With r²SCAN+rVV10 with HSE06 band edges, we obtain for the I_Te defect in SrCa2Te3 in Immm (4j position, fractional coordinates 0.5, 0, 0.17, at the defect's most favourable allowed chemical potentials) (remark: further charges may be stable) a formation energy (EF = Eg/2) of -1.02 eV. Calculations on NbCu2 in Immm with r2SCAN yield an average volume per atom of 13.7 Å³ per atom. With r2SCAN, we obtain for stannite-type CZTS an rms thermal displacement of S atoms parallel to c at 298 K of 0.092 Å and a u_rms,⊥c(S, 298 K) of 0.096 Å. With r2SCAN, we obtain for ScHfFeRu in P4mm an average Bader charge of Sc of 1.45 e, an average Bader charge of Hf of 1.35 e, an average Bader charge of Fe of -1.16 e and an average Bader charge of Ru of -1.64 e. Calculations on Ba3Al3N5 in P-1 with r2SCAN yield an average Bader charge of Ba of 1.36 e, an average Bader charge of Al of 2.43 e and an average Bader charge of N of -2.28 e. With r2SCAN, we obtain for BaSc2(SeO3)4 in P-1 an average volume per atom of 15.9 Å³ per atom. With r2SCAN, we obtain for Bi3AlSb2O11 in Pc a bulk elastic modulus of 111 GPa. Calculations on La6Al2GeS14 in P3 with r2SCAN yield a longitudinal e_max of 0.47 C/m², a longitudinal piezoelectric d constant maximised over direction of 13.9 pC/N, a maximum shear piezoelectric charge constant of 17.5 pC/N, an absolute hydrostatic piezoelectric constant dh of 0.0 pC/N, a maximum longitudinal piezoelectric voltage coefficient of 78.0 mV m/N and a maximum piezoelectric coupling k² for the thickness mode of 1.7 %. With r²SCAN+rVV10, we obtain for a film of cubic NiAl(110) on cubic PbTe(110) a shortest interatomic distance across the interface of 2.66 Å. With r²SCAN+rVV10, we obtain for Au5Si2Te7 in C2 a gold 5d occupation number per atom of 9.7, a mean energy of the filled gold 5d states measured from the Fermi level of -4.13 eV, a silicon 3p occupation number per atom of 2.5, a tellurium 5s occupation number per atom of 1.8, a mean energy of the filled tellurium 5s states measured from the Fermi level of -11.88 eV and a tellurium 5p occupation number per atom of 4.3. With r2SCAN, we obtain for Ti5Ge in P-62m (remark: metallic, and in good metals electrons carry most of the heat) a bulk/shear modulus ratio of 2.21, a longitudinal acoustic velocity of 6.14 km/s, a vt of 3.26 km/s, an average sound velocity of 3.64 km/s, a TD of 426 K and a lower limit of lattice thermal conductivity of 1.1 W/m·K. With r²SCAN+rVV10, we obtain for Li3NpPu2Te6 in C2/m an E_VBM − E_VBM(opposite spin) of 0.74 eV and a spin splitting between the conduction band edges of 0.94 eV. With r²SCAN+U, we obtain for Ba2YCu2F11 in P32 an energy above the convex hull of 50 meV atom⁻¹ and a calculated density of 5.10 g/cm3. With r²SCAN+rVV10 with HSE06 band edges, we obtain for I-43d Bi4Ge3O12(100) on I-42m Zr3GeO8(001) a band offset VBM(Bi4Ge3O12) − VBM(Zr3GeO8) of 0.53 eV. With r2SCAN, we obtain for La2Ni4InSb3 in P-4m2 an average Bader charge of La of 1.53 e, an average Bader charge of Ni of -0.45 e, an average Bader charge of In of 0.10 e and an average Bader charge of Sb of -0.46 e. With HSE06, we obtain for Ag2CuRu in P4mm a softest optical mode frequency at q = 0 (negative if unstable) of 70.46 cm-1. Calculations on AgPd(CO3)2 in P-1 with r2SCAN yield a calculated band gap Eg of 0.70 eV. With r²SCAN+U, we obtain for Fe4OF7 in Cm a mean atoms-in-molecules (AIM) basin volume for Fe of 9.3 Å3, a mean atoms-in-molecules (AIM) basin volume for O of 14.3 Å3 and a mean atoms-in-molecules (AIM) basin volume for F of 13.3 Å3. Calculations on Cd4SSe2Te in I-4m2 with PBEsol yield a near-Fermi-level density of states (DOS, window half-width ≈ 0.2 eV) of 0.316 states/eV per atom. Calculations on Sr5Cr3O12Cl in P6_3 with r²SCAN+U yield an average Bader charge of Sr of 1.66 e, an average Bader charge of Cr of 2.07 e, an average Bader charge of Cl of -0.83 e and an average Bader charge of O of -1.14 e. Calculations on K2ZnSb(SH)S3 in P-1 with r2SCAN yield a principal EFG component Vzz at the Zn site of 1.96 ×10²¹ V/m², an asymmetry parameter of the electric field gradient at Zn of 0.08, a magnitude of e²qQ/h at the Zn site of 5.79 MHz, a highest NQR transition frequency for Zn of 1.74 MHz, a principal EFG component Vzz at the Sb site of -28.2 ×10²¹ V/m² and an asymmetry parameter of the electric field gradient at Sb of 0.03. Calculations on LaZn4Si3 in P4/mmm with r2SCAN yield a principal EFG component Vzz at the La site of 3.06 ×10²¹ V/m², an asymmetry parameter of the electric field gradient at La of 0.00, a magnitude of e²qQ/h at the La site of 15.2 MHz, a highest NQR transition frequency for La of 3.26 MHz, a principal EFG component Vzz at the Zn site of -2.61 ×10²¹ V/m² and an asymmetry parameter of the electric field gradient at Zn of 0.01. Calculations on La15Mg4In in P4/mmm with r2SCAN yield a Drude plasma frequency of 3.54 eV, an rms electron group velocity at EF of 3.66 ×10⁵ m/s, a bulk resistivity × electron mean free path of 15.3 ×10⁻¹⁶ Ω m², a minimum plasma frequency of 3.32 eV, a maximum Drude plasma frequency of 3.65 eV and a ρλ product along the best axis of 14.3 ×10⁻¹⁶ Ω m². Calculations on samarium niobate (SmNbO4) in C2/c (evaluated at temperature T = 600 K) with r2SCAN yield a lattice thermal conductivity (κl) along [100] of 2.5 W/m·K, a b-axis lattice thermal conductivity of 2.0 W/m·K and a κL,c of 2.5 W/m·K.